DFT results

DFT-PBEsol gives Ti4GeN3 [P63/mmc] (wavelength: 633, thickness: 10) a yellowness (b*) of 14, a C* of 15, a fraction of incident solar radiation absorbed by a flat surface of 36 %, a visible light transmittance of a film 10 nm thick of 23 %, an energy width of the hyperbolic regime of 0.00 eV and a ΔR between polarizations at 633 nm of 8 points.